First-principles data

formula  symmetry  case  functional  remark  result
Mn2Ga2Se5  -  two-dimensional structure, two layers, parallel, Se over Se  LDA  -  N(E) within ~0.2 eV of E_F 0.285 states/eV per atom; maximum site-projected spin moment 4.071 Bohr magnetons
MgCd7SSe7  P3m1  -0.5% biaxial strain in the (0001) plane  GGA-PBEsol  -  lowest q = 0 optical phonon frequency ν_opt (minus sign if imaginary) 16.98 1/cm
amorphous Sb50Se50  -  -  r²SCAN+rVV10  a learned potential made the glass  phonon heat capacity C_v(100 K) in the harmonic approximation 0.195 kJ/(kg K); phonon heat capacity C_v(150 K) in the harmonic approximation 0.221 kJ/(kg K); phonon heat capacity C_v(200 K) in the harmonic approximation 0.232 kJ/(kg K); phonon heat capacity C_v(250 K) in the harmonic approximation 0.238 kJ/(kg K); phonon heat capacity C_v(300 K) in the harmonic approximation 0.241 kJ/(kg K); phonon heat capacity C_v(400 K) in the harmonic approximation 0.244 kJ/(kg K)
K2Ru(NO)(NO2)2Cl3  P2_1/m  -  r²SCAN  -  occupation n_3p per K atom 6.0; normalized first moment of the occupied K 3p projected density of states about the VBM -11.49 eV; occupation n_4d per Ru atom 6.3; normalized first moment of the occupied Ru 4d projected density of states about the VBM -2.31 eV; occupation n_2p per N atom 2.6; normalized first moment of the occupied N 2p projected density of states about the VBM -7.42 eV
Rb2CuCl7  I4/mmm  -  r²SCAN+rVV10 shifted to the HSE06 gap  -  ordinary refractive index at 589 nm 3.20; refractive index along the c axis at 589 nm 2.52
BaSrCu2  P-6m2  -  r²SCAN+rVV10  -  E_f -0.03 eV atom⁻¹
strontium dioxide (SrO2)  C2/c  -  r²SCAN  -  electronic part of the relative permittivity (ε_el) 3.11; phonon contribution to the static permittivity 6.05; optical refractive index 1.76; optical anisotropy Δn 0.120; normal-incidence reflectance below the band gap 0.076; electronic part of the polarisability (α_el) 4.32 Å³ per formula unit
BiGaO4  Cmmm  -  r²SCAN  -  shear modulus 82.5 GPa; Young's modulus 215 GPa; lateral contraction ratio ν 0.30; crystallographic density D_x 8.07 g/cm^3; bulk modulus B 177 GPa; universal elastic anisotropy (A_U) 1.9
Sc2Mg6N  P-3m1  spin-orbit: if heavy  r²SCAN  -  electrical resistivity of a square nanowire 8 nm wide at 300 K (r2SCAN, with any SOC correction) 21.2 μΩ cm; phonon-limited mass resistivity at 300 K 28.0 μΩ cm g/cm³
TaAg2In  P4mm  -  HSE  without LO-TO splitting  highest optical phonon frequency at Γ 171 1/cm
YNi9Cu2  P4/mbm  -  r²SCAN  -  net magnetization 0.43 μ_B/atom
Ca2AlGa3Te8  Pm  -  r²SCAN  -  volume per atom 32.0 Å3/atom